Calculations on MgBeMn2Te4 (space group Cm) with PBEsol yield a shortest Mg nearest-neighbour distance of 2.720 Å and a longest Mg bond length in the first coordination shell of 2.796 Å.